First-principles data

- (310)-oriented Ba2Pd surface (P4_2/mnm, no. 136): r2SCAN surface energy per unit area 0.54 J/m2
- ZnAl2SiN4 (P-42m), (101) surface: r2SCAN (remark: may be polar) surface energy per unit area 2.62 J/m2
- Zr6FeCo5 (Cmmm), (010) surface, 6.7 Å film: PBEsol+SOC (remark: doubtful: it includes the strain energy of another functional's geometry) surface energy per unit area 1.84 J/m2
- NiRh3 (I4/mmm), (111) surface: r2SCAN surface energy per unit area 2.38 J/m2
- (10-10)-oriented AgCu2Pd3 surface (P-3m1, no. 164), 4.7 Å thin film: LDA (remark: doubtful: it includes the strain energy of another functional's geometry) surface energy per unit area 2.16 J/m2
- LiZrRhPb (F-43m), (110) surface, 6.9 Å film: rMS-RPBEl (remark: doubtful: it includes the strain energy of another functional's geometry) surface energy per unit area 1.44 J/m2
- Sr3MoO6 (P21/c), (010) surface, ending in O over O and SrO: r2SCAN surface energy per unit area 0.86 J/m2
- (113)-oriented N2OTi6 surface (Pnnm, no. 58): r2SCAN+rVV10 surface energy per unit area 2.55 J/m2
- (001)-oriented La2O7Ti2 surface (P2_1, no. 4), terminated by O over O, La, O, O and La: r2SCAN surface energy per unit area 0.68 J/m2
- (110)-oriented Ge10Ir4Y5 surface (P4/mbm, no. 127), alternative termination: r2SCAN surface energy per unit area 1.38 J/m2
- (001)-oriented Ni3Si4 surface (C2/m, no. 12), 9.0 Å thin film: r2SCAN surface energy per unit area 1.64 J/m2
- (10-11)-oriented Mn3Nb2V surface (R-3m, no. 166): r2SCAN surface energy per unit area 2.47 J/m2
- SrS2O6 (R-3m), (11-20) surface: r2SCAN (remark: perhaps lowered by a distortion) surface energy per unit area 0.14 J/m2
- (110)-oriented Hf3Pd2Zr surface (P4mm, no. 99), 9.3 Å thin film: N12-SX (remark: doubtful: it includes the strain energy of another functional's geometry) surface energy per unit area 2.04 J/m2
- (10-10)-oriented PTi surface (P6_3/mmc, no. 194): r2SCAN surface energy per unit area 1.38 J/m2
- (103)-oriented Ba15Cu32GeO32 surface (I-4m2, no. 119): r2SCAN surface energy per unit area 0.65 J/m2